{"formula": "Zr₂CSi", "sg": "No. 31", "xc": "PET-OMat-S (machine-learned potential)", "remark": "doubtful: it relaxed to a cell whose proportions differ from the given one's by over 8%", "conventional cell volume [Å³]": 133.8, "number of atoms in the cell": 8, "volume per atom [Å³]": 16.73}
{"formula": "ZrNb₂WN₄ (zirconium niobium tungsten nitride)", "sg": "No. 156", "xc": "PET-OMAD-S (machine-learned potential)", "conventional cell volume [Å³]": 84.86, "number of formula units Z": 1}